crystal & symmetry & theory & result \\
\hline
Cu₄ScGd & Pmma, #51 & SevenNet-l3i5 (machine-learned potential) & unit cell volume 203.5 Å³; number of atoms in the cell 12 \\
TlSrCsCl₆ & P312, #149 & r2SCAN+SOC & cell volume V 342.9 Å³; number of formula units Z 1 \\
HfSeS₂ & P2₁/m, #11 & HSE06+D3 & unit-cell volume 166.2 Å³; number of atoms in the cell 8 \\
RuNi₂Li₃O₆ & C2/m, #12 & DFT (r2SCAN) & volume of the conventional unit cell (24 atoms) 214.6 Å³ \\
Sb & P6₃/mmc, #194 & DFT (r2SCAN) & unit cell volume 59.44 Å³; number of atoms in the cell 2 \\
K₂NbO₄H & Pc, #7 & DFT (r2SCAN) & unit cell volume 443.8 Å³; number of atoms in the cell 32; volume per atom 13.87 Å³ \\
Co4Cu3 & P3m1 & MEAM (force field) & volume of the conventional unit cell (Z = 2) 160.3 Å³ \\
In₆NP₄As & R3, #146 & DFT (LDA) & unit cell volume (hexagonal axes) 842.8 Å³; number of formula units Z 3 \\
Y3InSe6 & Cmc21 & r2SCAN+rVV10 & unit cell volume (Z = 4) 1064 Å³; volume per atom 26.59 Å³ \\
Cu₂YCaGe₂ & P-3m1, #164 & PET-OMat-S (machine-learned potential) & conventional cell volume 118.9 Å³; number of formula units Z 1; volume per atom 19.82 Å³ \\
Ga₂Cd₃S₆ & R3, #146 & r2SCAN+rVV10 & cell volume V (hexagonal axes, 33 atoms) 791.3 Å³ \\
Ni₂CuAgO₄ & P6₃/mmc, #194 & PBE+U & volume of the unit cell (16 atoms) 184.5 Å³; volume per atom 11.53 Å³ \\
ZnHg₃S₄ & Cmcm, #63 & DFT (r2SCAN) & volume of the conventional unit cell 812.8 Å³; number of formula units Z 4; volume per atom 25.40 Å³ \\
Mg₁₇La₂ & R-3m, #166 & DFT (r2SCAN) & conventional cell volume (hexagonal axes) 1410 Å³; number of formula units Z 3 \\
Ir₈Re₁₂Sc₉N₆ & P312, #149 & DFT (r2SCAN) & unit-cell volume 490.7 Å³; number of formula units Z 1; volume per atom 14.02 Å³ \\
VLiI₃ & R3c, #161 & r2SCAN+rVV10 & cell volume V (hexagonal axes, Z = 6) 878.7 Å³; volume per atom 29.29 Å³ \\
chalcopyrite ZnSiP₂ & - & WC & cell volume V (16 atoms) 300.1 Å³ \\
Ir₃Ti₃Ge₂Si & P-62m, #189 & DFT (r2SCAN) & cell volume (Z = 1) 133.8 Å³; volume per atom 14.87 Å³ \\
ScRhCu2 & I4/mmm & DFT (r2SCAN) & cell volume 111.4 Å³; number of atoms in the cell 8 \\
SrCaC₂O₆ & Pmc2₁, #26 & DFT (r2SCAN) & unit cell volume 246.2 Å³; number of atoms in the cell 20; volume per atom 12.31 Å³ \\
NaH & Fm-3m, #225 & DFT-PBE & volume of the unit cell (Z = 4) 113.9 Å³; volume per atom 14.23 Å³ \\
stannite Cu2HgSnSe4 & I-42m & PET-OMat-S (machine-learned potential) & volume of the conventional unit cell 407.9 Å³; number of atoms in the cell 16; volume per atom 25.49 Å³ \\
Ba3(BO3)(PO4) & P63mc & DFT (r2SCAN) & cell volume 388.6 Å³; number of formula units Z 2 \\
CoZr₂ & I4/mcm, #140 & DFT (r2SCAN) & volume of the conventional unit cell (12 atoms) 220.6 Å³ \\